DFT results

Compound	Space group	Method	Result
Ir3Cu2	R-3m	PBEsol	unit cell volume (hexagonal axes) 197.8 Å³; number of formula units Z 3
fluorite-type BaBr2	Fm-3m	PBEsol	cell volume V 441.0 Å³; number of formula units Z 4; volume per atom 36.75 Å³